First-principles data

Q: What does r2SCAN+SOC give for TiHf2 in No. 65?
A: The density of states within about 0.2 eV of the Fermi energy is 1.781 states/eV per atom.

Task: estimate the WC result for scandium disilicide (ScSi2) in No. 141 (on the lattice of YSi2).
Answer: density of states within about 0.2 eV of the Fermi energy 0.489 states/eV per atom

Task: estimate the LDA result for SrAuSn2Ge in No. 107.
Answer: density of states within about 0.2 eV of the Fermi energy 0.293 states/eV per atom

Q: What does PBEsol give for CaLiSn in I4/mmm (on the lattice of CaLiBi) (remark: doubtful)?
A: The density of states within about 0.2 eV of the Fermi energy is 0.734 states/eV per atom.

Task: estimate the r2SCAN result for Hf2Te in No. 63 (on the lattice of Ti2Te).
Answer: density of states within about 0.2 eV of the Fermi energy 0.509 states/eV per atom

Task: estimate the rSCAN result for Al2C3 in No. 12 (on the lattice of Mg2C3).
Answer: density of states within about 0.2 eV of the Fermi energy 0.288 states/eV per atom

Task: estimate the r2SCAN+rVV10 result for ZnMoN2 in No. 186 (+2% biaxial strain in the (10-10) plane).
Answer: density of states within about 0.2 eV of the Fermi energy 0.025 states/eV per atom, strain energy per atom 15.13 meV atom⁻¹ and ⟨σ_∥⟩ (tension positive) 11.18 GPa

Task: estimate the mBEEF result for Hf3S4Te2 in No. 12 (-1% biaxial strain in the (100) plane).
Answer: density of states within about 0.2 eV of the Fermi energy 0.137 states/eV per atom

Q: What does r2SCAN give for Mo2AlN in No. 194 (-1% biaxial strain in the (11-20) plane)?
A: The density of states within about 0.2 eV of the Fermi energy is 0.629 states/eV per atom, the strain energy per atom is 1.209 meV atom⁻¹ and the ⟨σ_∥⟩ (tension positive) is -2.264 GPa.

Q: What does r2SCAN+SOC give for the (10-10) La3Pd2CuAl3 surface in No. 189 (18.8 Å film)?
A: The density of states within about 0.2 eV of the Fermi energy is 0.625 states/eV per atom.

Q: What does MS-B86bl give for NbCu3 in No. 139?
A: The density of states within about 0.2 eV of the Fermi energy is 0.375 states/eV per atom and the mean Fermi speed is 4.131 10⁵ m/s.

Q: What does PBEsol give for HfTi3N4 in I4/mmm?
A: The density of states within about 0.2 eV of the Fermi energy is 0.402 states/eV per atom.

Q: What does HISS give for a (101) thin film of SrNi4Sn2 (about 8 Å thick)?
A: The density of states within about 0.2 eV of the Fermi energy is 0.362 states/eV per atom.

Task: estimate the HSE06 result for the (11-20) surface of PdPt2NiGe2 in P3m1 (4.0 Å film).
Answer: density of states within about 0.2 eV of the Fermi energy 0.266 states/eV per atom

Q: What does mBEEF give for the (100) surface of BaMg2AuAg in I4mm (6.7 Å film)?
A: The density of states within about 0.2 eV of the Fermi energy is 0.451 states/eV per atom.

Task: estimate the r2SCAN result for a (10-10) thin film of Fe2Ge (about 11 Å thick, with Pt for the outermost Fe).
Answer: density of states within about 0.2 eV of the Fermi energy 0.576 states/eV per atom, spin polarisation near the Fermi level -46.51 % and largest local spin magnetic moment μ_spin 2.896 Bohr magnetons

Q: What does PBEsol give for a (100) thin film of Hf4TiC5 (about 7 Å thick ({310} on the underlying cubic axes))?
A: The density of states within about 0.2 eV of the Fermi energy is 0.125 states/eV per atom.

Task: estimate the EV93 result for the (10-10) surface of Hf3Zr3AuSb2 in P-62m (20.0 Å film).
Answer: density of states within about 0.2 eV of the Fermi energy 0.878 states/eV per atom

Task: estimate the r2SCAN+SOC result for NbPd2Al in No. 123 (at 4 GPa).
Answer: density of states within about 0.2 eV of the Fermi energy 0.558 states/eV per atom and mean Fermi speed 4.935 10⁵ m/s

Task: estimate the r2SCAN result for In3SeS in P2/m.
Answer: density of states within about 0.2 eV of the Fermi energy 0.191 states/eV per atom

Task: estimate the PBEsol result for ScCo2Ga4 in No. 166.
Answer: density of states within about 0.2 eV of the Fermi energy 0.569 states/eV per atom, polycrystalline shear modulus in the Voigt-Reuss-Hill approximation 48.82 GPa, Hill-averaged Young's modulus 130.3 GPa, C11 219.5 GPa, C12 116.6 GPa and C13 81.03 GPa

Task: estimate the r2SCAN result for Zr2N in No. 166.
Answer: density of states within about 0.2 eV of the Fermi energy 0.697 states/eV per atom, mean Fermi speed 4.017 10⁵ m/s, C11 284.1 GPa, C12 95.48 GPa, C13 83.79 GPa and C33 279.9 GPa

Q: What does LDA give for ScGeSbTe4 in No. 160?
A: The density of states within about 0.2 eV of the Fermi energy is 0.125 states/eV per atom.

Task: estimate the BLYP result for LaPt4CuGa2 in No. 12 (+1.5% biaxial strain in the (001) plane).
Answer: density of states within about 0.2 eV of the Fermi energy 0.429 states/eV per atom